DFT results

## Cr$_{2}$UO$_{6}$ [P$\bar{3}$1m]
r2SCAN+U and HSE06 results
highest polar longitudinal frequency: 758 cm-1

## Hf$_{4}$AlGaN$_{2}$ [P2/m]
SCAN+rVV10 results
density of states within about 0.4 eV of the Fermi level: 0.321 states/eV per atom

## Sc$_{2}$ZrPt$_{3}$ [Immm]
WC results
density of states within about 0.4 eV of the Fermi level: 0.514 states/eV per atom

## CrPd$_{8}$Au$_{2}$ [C2/m]
DFT-r2SCAN results
density: 12.8 g/cm³

## lithium bitartrate [P2$_{1}$]
r2SCAN+rVV10 results
vibrational free energy (50 K): 184 meV/atom
vibrational free energy (100 K): 183 meV/atom
vibrational free energy (200 K): 177 meV/atom
vibrational free energy (298 K): 167 meV/atom
vibrational free energy (600 K): 116 meV/atom
vibrational free energy (1000 K): 9 meV/atom

## SrBiO3 [C2/c], electrons
HSE06 + SOC results
Seebeck coefficient at 300 K (doping 1e+18 per cm³): -428 μV/K
Seebeck coefficient at 300 K (doping 1e+19 per cm³): -239 μV/K
Seebeck coefficient at 300 K (doping 1e+20 per cm³): -87 μV/K
Seebeck coefficient at 300 K (doping 1e+21 per cm³): -32 μV/K

## Y$_{2}$Pt$_{3}$Cu [R$\bar{3}$m]
DFT-r2SCAN results
phonon-limited resistivity at 300 K: 26 μΩ cm

## C9H14O2 [P21]
r2SCAN+rVV10 results
electrons per atom (filled shells, C 2p): 2.8
band centre from the valence band top (filled shells, C 2p): -4.47 eV
electrons per atom (filled shells, H 1s): 0.7
band centre from the valence band top (filled shells, H 1s): -4.85 eV
electrons per atom (filled shells, O 2p): 4.7
band centre from the valence band top (filled shells, O 2p): -3.74 eV

## amorphous Al$_{0.77}$Y$_{0.12}$K$_{0.11}$O$_{x}$
r2SCAN+rVV10 results
remark: a learned potential made the glass
mean Born charge (Al): 2.64 e
mean Born charge (K): 1.21 e
mean Born charge (O): -1.86 e
mean Born charge (Y): 3.49 e

## Fe$_{8}$Ge$_{2}$B$_{3}$ [Pmmn]
DFT-r2SCAN results
elastic constant (C11): 291 GPa
elastic constant (C12): 138 GPa
elastic constant (C13): 119 GPa
elastic constant (C22): 358 GPa
elastic constant (C23): 125 GPa
elastic constant (C33): 274 GPa

## CaZn$_{2}$TeO$_{6}$ [R3], fluorine dopant on an oxygen site (F$_{\mathrm{O}}$) (site 1 of 2), on 1 of 24 sublattice sites
SevenNet-l3i5 (machine-learned potential) results
substitution energy: -0.9 eV

## amorphous La75Ti25 oxide
DFT-r2SCAN results
remark: a learned potential made the glass
static dielectric constant: 23.5

## amorphous C51H49 at 1.513 g/cm³
r2SCAN+rVV10 results
remark: a learned potential made the glass
harmonic heat capacity (100 K): 0.339 J/(g K)
harmonic heat capacity (150 K): 0.547 J/(g K)
harmonic heat capacity (200 K): 0.748 J/(g K)
harmonic heat capacity (250 K): 0.949 J/(g K)
harmonic heat capacity (300 K): 1.15 J/(g K)
harmonic heat capacity (400 K): 1.54 J/(g K)

## AgCu2RuF8 [#2]
r2SCAN shifted to the HSE06 gap results
theoretical onset above band gap: 0.00 eV
onset of direct absorption at 10 per μm: 2.07 eV
efficiency of an ideal solar cell 0.5 μm thick by direct absorption: 21.5 %

## RbKHg$_{2}$Br$_{6}$ [R3]
r2SCAN+rVV10 results
electrons per atom (filled shells, Rb 4p): 6.0
band centre from the valence band top (filled shells, Rb 4p): -9.66 eV
electrons per atom (filled shells, K 3p): 6.0
band centre from the valence band top (filled shells, K 3p): -12.63 eV
electrons per atom (filled shells, Hg 5d): 10
band centre from the valence band top (filled shells, Hg 5d): -5.99 eV

## La$_{3}$PI$_{3}$ [I4$_{1}$32]
r2SCAN+rVV10 results
mean Bader basin volume (La): 24.8 Å³
mean Bader basin volume (P): 32.6 Å³
mean Bader basin volume (I): 44.8 Å³